Calculations on rhombohedral Y3In3ZrSe8 [R-3m, No. 166] with r2SCAN with spin–orbit coupling (remark: The undoped crystal's own electrons and holes change the coefficient by 10 μV/K or more up to 10¹⁸ per cm³ at 300 K, up to 10¹⁹ at 600 K and up to 10¹⁹ at 900 K, and the second set's often at heavier doping and lower temperature too. Those values hang on the gap, and on giving electrons and holes the same relaxation time. r2SCAN usually makes a gap too narrow. HSE06 gives these bands a gap of 0.48 eV) yield a undoped Seebeck coefficient (a, 300 K) of -51 μV/K, a undoped Seebeck coefficient (a, 600 K) of -33 μV/K, a undoped Seebeck coefficient (a, 900 K) of -20 μV/K, a undoped Seebeck coefficient (c, 300 K) of 451 μV/K, a undoped Seebeck coefficient (c, 600 K) of 289 μV/K and a undoped Seebeck coefficient (c, 900 K) of 234 μV/K.
Calculations on 21H-carborundum (+2% biaxial strain in the (0001) plane, other dimensions held) with r²SCAN yield a calculated smallest direct gap of 3.102 eV. In the lab, unstrained SiC (cubic, F-43m) shows a smallest direct gap of 6.0 eV (300 K).
With MACE-MPA-0 (machine-learned potential), we obtain for cubic Mn2CoSn [F-43m, No. 216] (-2.4% uniaxial strain along [111]) a lowest optical phonon at the zone centre (negative if imaginary) of 150.1 cm⁻¹.
Calculations on a neutral C monovacancy in hexagonal Al5C3N [P6_3mc, No. 186] (site 2b at 1/3 2/3 0.98, C-rich) with r²SCAN yield a change of net moment of 0.0 μB.